DFT results

According to r²SCAN, CdRh₂S₄ (space group Fd3̄m) has a density of 5.59 g/cm³, an energy above competing phases of -8 meV/atom and a cohesive energy of 4.07 eV/atom.